Within r²SCAN+rVV10, Mg4In3Bi2 (space group P-1) is found to have an energy above hull of 127 meV/atom, a cohesive energy of 2.34 eV/atom, a states at Fermi level of 0.39 per eV per atom, an unenhanced Sommerfeld coefficient of 8.28 mJ/(mol K²), a density of 6.38 g/cm³ and a formation energy with spin-orbit coupling of -0.071 eV/atom.
Within r2SCAN, MgCu4Ga (space group F-43m) is found to have an energy above hull of 72 meV/atom, a cohesive energy of 3.44 eV/atom, a states at Fermi level of 0.44 per eV per atom, an unenhanced Sommerfeld coefficient of 6.24 mJ/(mol K²) and a density of 7.19 g/cm³.
Sr2NiNbO6 (space group C2/m) was studied in r²SCAN+U, where its energy above hull equals 9 meV/atom, its states at Fermi level equals 0.14 per eV per atom, its unenhanced Sommerfeld coefficient equals 3.2 mJ/(mol K²) and its density equals 5.81 g/cm³.
Within r2SCAN, FeNiSb6 (space group C2/m) is found to have an energy above hull of 0.0 meV/atom, a cohesive energy of 3.15 eV/atom, a states at Fermi level of 0.003 per eV per atom, an unenhanced Sommerfeld coefficient of 0.064 mJ/(mol K²), a density of 7.45 g/cm³ and a formation energy with spin-orbit coupling of -0.073 eV/atom. Measurements on Fe0.5Ni0.5Sb3 (alloy, CoAs3 type, Im-3) find a density of 7.411 g/cm³ (powder, directly measured, not X-ray density).
Sc2CoCu2 (space group I4/mmm) was studied in r2SCAN, where its energy above hull equals 0.0 meV/atom, its cohesive energy equals 4.39 eV/atom, its states at Fermi level equals 0.38 per eV per atom, its unenhanced Sommerfeld coefficient equals 4.50 mJ/(mol K²) and its density equals 6.05 g/cm³.
Cu3Co3Te8 (space group R-3m) was studied in r2SCAN, where its energy above hull equals 28 meV/atom, its cohesive energy equals 3.26 eV/atom, its states at Fermi level equals 0.40 per eV per atom, its unenhanced Sommerfeld coefficient equals 13.2 mJ/(mol K²), its density equals 7.34 g/cm³ and its formation energy with spin-orbit coupling equals -0.117 eV/atom.
Within r2SCAN, Zr2AsP (space group P63/mmc) is found to have an energy above hull of 0.0 meV/atom, a cohesive energy of 5.91 eV/atom, a states at Fermi level of 0.27 per eV per atom, an unenhanced Sommerfeld coefficient of 2.56 mJ/(mol K²) and a density of 6.15 g/cm³.
Within r2SCAN, BaYAu2 (space group P4/mmm) is found to have an energy above hull of 62 meV/atom, a cohesive energy of 4.06 eV/atom, a states at Fermi level of 0.86 per eV per atom, an unenhanced Sommerfeld coefficient of 8.16 mJ/(mol K²), a density of 9.54 g/cm³ and a formation energy with spin-orbit coupling of -0.830 eV/atom.